Pd6SnB2 (palladium tin boride) in C2/m by DFT (r2SCAN) → average interband contribution to Im(ε) in the 800–2500 nm range 21
GdAlO2 (gadolinium aluminum oxide) in R-3m by DFT (r2SCAN) → atomic volume 16.0 Å³/atom
Mg6PdCd2 in P-62m by DFT (r2SCAN) → nearest-neighbour Mg–Pd distance 2.69 angstrom, nearest-neighbour Mg–Cd distance 3.00 angstrom
KSr2TiCl8 (potassium strontium titanium chloride) in P2/m by r²SCAN+U+rVV10 → magnetization M 0.08 μB per atom
ZrSiO4 in I41/amd, Al_Si–Al_Si center by hybrid DFT (HSE06) → binding energy (E_F at midgap, positive if bound) -0.23 eV, binding energy (Fermi level at the host's own trapped electron's level, positive if bound) -0.23 eV, binding energy (neutral defects, positive if bound) 0.88 eV
vertical MoxW1−xTe2 (x = 0.5)/ZrS2 heterostructure of monolayers by r²SCAN+rVV10 with HSE06 band edges (remark: unreliable, as it has next to no gap) → conduction band offset E_c(Mo0.5W0.5Te2) − E_c(ZrS2) 1.18 eV
TiCr2Mn in F-43m by DFT (r2SCAN) → real part of the dielectric constant at a wavelength of 633 nm -1.9, dielectric loss factor ε″ at 633 nm wavelength 24
Sr-Zn compound SrZn11 in I41/amd, (101) surface plane, half a plane of Zn termination above 2 Zn by DFT (r2SCAN) → azimuthally averaged tensile surface stress 1.2 N/m